[r2SCAN+U shifted to the HSE06 gap] Magnéli phase Ti5O9: long-wavelength index of refraction = 2.68, ion-clamped dielectric constant = 7.18, 589 nm refractive index = 1.78, static electronic birefringence = 0.552, birefringence at 589 nm = 1.390, optical absorption edge at 1 μm⁻¹ (direct transitions only) = 1.35 eV
[r2SCAN+rVV10 shifted to the HSE06 gap] TlIrCl6 (C2): long-wavelength index of refraction = 2.25, ion-clamped dielectric constant = 5.06, 589 nm refractive index = 2.65, static electronic birefringence = 0.322, birefringence at 589 nm = 0.811, optical absorption edge at 1 μm⁻¹ (direct transitions only) = 2.29 eV
[r2SCAN shifted to the HSE06 gap] Sr3B6O11F2 (P21): long-wavelength index of refraction = 1.61, ion-clamped dielectric constant = 2.59, 589 nm refractive index = 1.62, static electronic birefringence = 0.039, birefringence at 589 nm = 0.040, νd = 88
[r2SCAN+U shifted to the HSE06 gap] Mg2CrWO6 (P1, triclinic): long-wavelength index of refraction = 2.30, ion-clamped dielectric constant = 5.28, 589 nm refractive index = 2.35, static electronic birefringence = 0.103, birefringence at 589 nm = 0.189, optical absorption edge at 1 μm⁻¹ (direct transitions only) = 1.42 eV
[r2SCAN+rVV10 shifted to the HSE06 gap] SrMg5Sb4 (P-3m1): long-wavelength index of refraction = 3.16, ion-clamped dielectric constant = 9.97, 589 nm refractive index = 3.94, static electronic birefringence = 0.095, birefringence at 589 nm = 0.378, optical absorption edge at 1 μm⁻¹ (direct transitions only) = 2.00 eV
[r2SCAN shifted to the HSE06 gap] Na3Tl3OsO8 (C2/m, monoclinic): long-wavelength index of refraction = 3.11, ion-clamped dielectric constant = 9.67, static electronic birefringence = 1.746, birefringence at 589 nm = 0.401, optical absorption edge at 1 μm⁻¹ (direct transitions only) = 1.15 eV, computed onset energy in excess of the band gap Eg = 0.18 eV
[r2SCAN shifted to the HSE06 gap] K3InF4 (Pmn21, orthorhombic): long-wavelength index of refraction = 1.62, ion-clamped dielectric constant = 2.63, 589 nm refractive index = 1.67, static electronic birefringence = 0.021, birefringence at 589 nm = 0.028, νd = 19
[r2SCAN+rVV10 shifted to the HSE06 gap] C16H15NO2 (P-1): long-wavelength index of refraction = 1.76, ion-clamped dielectric constant = 3.11, 589 nm refractive index = 1.82, static electronic birefringence = 0.278, birefringence at 589 nm = 0.317, νd = 20
[r2SCAN shifted to the HSE06 gap] Cu2HfSeS2 (C2/m, monoclinic): long-wavelength index of refraction = 2.87, ion-clamped dielectric constant = 8.22, 589 nm refractive index = 3.29, static electronic birefringence = 0.148, birefringence at 589 nm = 0.292, optical absorption edge at 1 μm⁻¹ (direct transitions only) = 1.87 eV
[r2SCAN+U shifted to the HSE06 gap] Ni2CoSbO6 (P1, triclinic): long-wavelength index of refraction = 2.26, ion-clamped dielectric constant = 5.11, 589 nm refractive index = 2.51, static electronic birefringence = 0.200, birefringence at 589 nm = 0.395, optical absorption edge at 1 μm⁻¹ (direct transitions only) = 2.37 eV
[r2SCAN+rVV10 shifted to the HSE06 gap] LiCaPaS4 (Imma, orthorhombic): long-wavelength index of refraction = 2.24, ion-clamped dielectric constant = 5.00, 589 nm refractive index = 2.37, static electronic birefringence = 0.177, birefringence at 589 nm = 0.213, νd = 11
[r2SCAN+rVV10 shifted to the HSE06 gap] Ho2(CO3)(OH)4 (P21/c, monoclinic): long-wavelength index of refraction = 1.69, ion-clamped dielectric constant = 2.84, 589 nm refractive index = 1.70, static electronic birefringence = 0.086, birefringence at 589 nm = 0.089, νd = 66
[r2SCAN+rVV10 shifted to the HSE06 gap] C10H8N4I4 (P-1, triclinic): long-wavelength index of refraction = 2.18, ion-clamped dielectric constant = 4.76, 589 nm refractive index = 2.50, static electronic birefringence = 1.086, birefringence at 589 nm = 1.627, optical absorption edge at 1 μm⁻¹ (direct transitions only) = 1.99 eV
[r2SCAN+rVV10 shifted to the HSE06 gap] PbGaBrCl2 (P21/m, monoclinic): long-wavelength index of refraction = 2.06, ion-clamped dielectric constant = 4.25, 589 nm refractive index = 2.15, static electronic birefringence = 0.024, birefringence at 589 nm = 0.034, νd = 17
[r2SCAN+rVV10 shifted to the HSE06 gap] C14H18N4O4 (P21/c, monoclinic): long-wavelength index of refraction = 1.73, ion-clamped dielectric constant = 3.01, 589 nm refractive index = 1.77, static electronic birefringence = 0.303, birefringence at 589 nm = 0.334, νd = 30
[r2SCAN shifted to the HSE06 gap] Tb2GeNbN5 (Cmc21, orthorhombic): long-wavelength index of refraction = 2.95, ion-clamped dielectric constant = 8.72, 589 nm refractive index = 3.21, static electronic birefringence = 0.320, birefringence at 589 nm = 0.236, optical absorption edge at 1 μm⁻¹ (direct transitions only) = 1.50 eV
[r2SCAN shifted to the HSE06 gap + SOC] Bi3Al5O12 (Ia-3d, cubic): long-wavelength index of refraction = 2.16, ion-clamped dielectric constant = 4.68, 589 nm refractive index = 2.24, νd = 20, optical absorption edge at 1 μm⁻¹ (direct transitions only) = 3.99 eV, computed onset energy in excess of the band gap Eg = 0.16 eV
[r2SCAN shifted to the HSE06 gap] K2CaMgF6 (P4/mmm, tetragonal): long-wavelength index of refraction = 1.41, ion-clamped dielectric constant = 1.98, 589 nm refractive index = 1.41, static electronic birefringence = 0.004, birefringence at 589 nm = 0.004, νd = 110
[r2SCAN shifted to the HSE06 gap] K2FePu3O12 (C2/m, monoclinic): long-wavelength index of refraction = 2.30, ion-clamped dielectric constant = 5.28, 589 nm refractive index = 2.90, static electronic birefringence = 0.166, birefringence at 589 nm = 0.796, optical absorption edge at 1 μm⁻¹ (direct transitions only) = 2.08 eV
[r2SCAN shifted to the HSE06 gap + SOC] Tl6PbCl8 (R-3, rhombohedral): long-wavelength index of refraction = 2.13, ion-clamped dielectric constant = 4.54, 589 nm refractive index = 2.24, static electronic birefringence = 0.012, birefringence at 589 nm = 0.019, νd = 14
[r2SCAN shifted to the HSE06 gap] KCr5S8 (C2/m, monoclinic): long-wavelength index of refraction = 2.86, ion-clamped dielectric constant = 8.19, 589 nm refractive index = 3.36, static electronic birefringence = 0.146, birefringence at 589 nm = 0.238, optical absorption edge at 1 μm⁻¹ (direct transitions only) = 2.24 eV
[r2SCAN shifted to the HSE06 gap] AcZnSbO5 (C2/c): long-wavelength index of refraction = 1.91, ion-clamped dielectric constant = 3.66, 589 nm refractive index = 1.95, static electronic birefringence = 0.055, birefringence at 589 nm = 0.058, νd = 38
[r2SCAN+U shifted to the HSE06 gap] TlCoF4 (C2/c): long-wavelength index of refraction = 1.87, ion-clamped dielectric constant = 3.49, 589 nm refractive index = 1.97, static electronic birefringence = 0.100, birefringence at 589 nm = 0.149, νd = 7.4
[r2SCAN+U shifted to the HSE06 gap] Li2MgMnF6 (R3): long-wavelength index of refraction = 1.42, ion-clamped dielectric constant = 2.02, 589 nm refractive index = 1.43, static electronic birefringence = 0.004, birefringence at 589 nm = 0.004, νd = 100